Simulation summary

1. Y3Ni4Ge4 (No. 71): DFT (r2SCAN) DOS at the Fermi level 0.62 per eV per atom
2. Mg6In5 (No. 65): DFT (r2SCAN) DOS at the Fermi level 0.39 per eV per atom
3. Zr2FeP (Amm2): DFT (r2SCAN) DOS at the Fermi level 0.60 per eV per atom
4. Ca2PdSn6 (Amm2): DFT (r2SCAN) DOS at the Fermi level 0.38 per eV per atom
5. CeMgPd (P-62m): DFT (r2SCAN) DOS at the Fermi level 0.94 per eV per atom
6. Mo3Fe2N (No. 213): DFT (r2SCAN) DOS at the Fermi level 0.68 per eV per atom
7. Sr3In4Sn4 (No. 71): DFT (r2SCAN) DOS at the Fermi level 0.36 per eV per atom
8. ordered Mg0.5Zn0.5Pt (No. 123): DFT (r2SCAN) DOS at the Fermi level 0.22 per eV per atom